Calculated properties

Calculations on C on S's site next to O on S's site in 2H-MoS2 (P63/mmc) with hybrid DFT (HSE06) (remark: C_S–O_S(0) has its parts in two layers) yield a pairing energy for p-type limit, E_F = E_v (energy cost of separating the pair) of 0.00 eV and a pairing energy for neutral pair from neutral constituents (energy cost of separating the pair) of 0.00 eV.
Calculations on a tantalum–zinc defect pair (Ta(Sn)–Zn(Sn)) in rutile tin(IV) oxide (P42/mnm, tetragonal) with DFT (r2SCAN) yield a pairing energy for (Ta(Sn)–Zn(Sn))[+1] from Ta(Sn)[+1] + Zn(Sn)[0] (energy cost of separating the pair) of 0.25 eV, a pairing energy for (Ta(Sn)–Zn(Sn))[0] from Ta(Sn)[+1] + Zn(Sn)[−1] (energy cost of separating the pair) of 0.86 eV and a pairing energy for (Ta(Sn)–Zn(Sn))[−1] from Ta(Sn)[+1] + Zn(Sn)[−2] (energy cost of separating the pair) of 1.36 eV.
With hybrid DFT (HSE06), we obtain for an yttrium–yttrium defect pair (Y(Ca)–Y(Ca)) in calcium difluoride (Fm-3m, cubic) (remark: the host may rearrange around Y_Ca–Y_Ca(0); the host may rearrange around Y_Ca(-1)) a pairing energy for (Y(Ca)–Y(Ca))[0] from Y(Ca)[−1] + Y(Ca)[+1] (energy cost of separating the pair) of 0.95 eV.
With DFT (r2SCAN), we obtain for an oxygen–oxygen defect pair (O(N)–O(N)) in β-trisilicon tetranitride a pairing energy for (O(N)–O(N))[+2] from O(N)[+1] + O(N)[+1] (energy cost of separating the pair) of -0.54 eV.
With DFT (r2SCAN), we obtain for a sulfur–silicon defect pair (S(Ge)–Si(Ge)) in germanium-I a pairing energy for (S(Ge)–Si(Ge))[+2] from S(Ge)[+2] + Si(Ge)[0] (energy cost of separating the pair) of -0.04 eV and a pairing energy for (S(Ge)–Si(Ge))[+1] from S(Ge)[+1] + Si(Ge)[0] (energy cost of separating the pair) of -0.01 eV.
With DFT (r2SCAN), we obtain for a scandium–hydrogen defect pair (Sc(Hf)–H(i)) in hafnium zirconate (Pc, monoclinic) (alloy in an ordered configuration) a pairing energy for (Sc(Hf)–H(i))[+1] from Sc(Hf)[0] + H(i)[+1] (energy cost of separating the pair) of 0.21 eV, a pairing energy for (Sc(Hf)–H(i))[0] from Sc(Hf)[−1] + H(i)[+1] (energy cost of separating the pair) of 0.40 eV and a pairing energy for (Sc(Hf)–H(i))[−2] from Sc(Hf)[−1] + H(i)[−1] (energy cost of separating the pair) of 0.00 eV.
With hybrid DFT (HSE06), we obtain for a silicon–hydrogen defect pair (Si(Ga)–H(i)) in zinc-blende gallium monoarsenide a pairing energy for p-type limit, E_F = E_v (energy cost of separating the pair) of -0.28 eV, a pairing energy for E_F = E_v + E_g/2 (energy cost of separating the pair) of 0.59 eV, a pairing energy for n-type limit, E_F = E_c (energy cost of separating the pair) of 1.05 eV and a pairing energy for neutral pair from neutral constituents (energy cost of separating the pair) of 1.93 eV.
Calculations on a carbon–molybdenum defect pair (C(S)–Mo(W)) in tungstenite (tungsten(IV) sulfide) (P63/mmc, hexagonal) with hybrid DFT (HSE06) yield a pairing energy for (C(S)–Mo(W))[0] from C(S)[0] + Mo(W)[0] (energy cost of separating the pair) of -0.02 eV, a pairing energy for (C(S)–Mo(W))[−1] from C(S)[−1] + Mo(W)[0] (energy cost of separating the pair) of -0.04 eV and a pairing energy for (C(S)–Mo(W))[−2] from C(S)[−2] + Mo(W)[0] (energy cost of separating the pair) of -0.07 eV.